DFT results

Bi2Cu2ScO4Se2 (I4/mmm)
functional: r2SCAN+rVV10
conventional cell volume: 348.3 Å³
number of formula units Z: 2

CrAs2 (P-6m2)
functional: PET-OMat-S+D3(BJ) (machine-learned potential)
conventional cell volume: 49.90 Å³
number of formula units Z: 1

TaNO (C2/m)
functional: DFT-PBEsol
conventional cell volume: 322.2 Å³
number of atoms in the cell: 24
volume per atom: 13.43 Å³

InAlAsSb (P222_1)
functional: DFT-r2SCAN
conventional cell volume: 229.8 Å³
number of formula units Z: 2

Pa2Br8Cl (C2/m)
functional: r2SCAN+rVV10
conventional cell volume: 757.0 Å³
number of formula units Z: 2
volume per atom: 34.41 Å³

rock-salt AlAs (Fm-3m)
functional: PET-OMat-S (machine-learned potential)
conventional cell volume (8 atoms): 149.6 Å³

Cu4InSn2Bi (Pmm2)
functional: vdW-DF-cx
conventional cell volume (8 atoms): 155.5 Å³

SnSbSe3 (R-3)
functional: PET-OMAD-S+D3(BJ) (machine-learned potential)
conventional cell volume (hexagonal axes, Z = 6): 764.2 Å³

Sr2PdH4 (I4/mmm)
functional: DFT-PBEsol
conventional cell volume (Z = 2): 200.3 Å³
volume per atom: 14.31 Å³

K2SnP2 (Ibam)
functional: r2SCAN+rVV10
conventional cell volume (20 atoms): 617.0 Å³

Ni9Zn2Ga7 (P-31m)
functional: DFT-r2SCAN
conventional cell volume (Z = 1): 213.5 Å³
volume per atom: 11.86 Å³

Mg4NiO5 (I4/m)
functional: r2SCAN+U
conventional cell volume (Z = 2): 185.0 Å³

BaAg2F8 (I422)
functional: MS0
conventional cell volume: 393.4 Å³
number of atoms in the cell: 22
volume per atom: 17.88 Å³

Na2PbZnO4 (P2/m)
functional: r2SCAN+rVV10
conventional cell volume: 95.44 Å³
number of atoms in the cell: 8

TiCoAgAl (I-4m2)
functional: DFT-r2SCAN
conventional cell volume: 114.5 Å³
number of formula units Z: 2

MgHf2N3 (Pnma)
functional: DFT-r2SCAN
conventional cell volume: 268.8 Å³
number of atoms in the cell: 24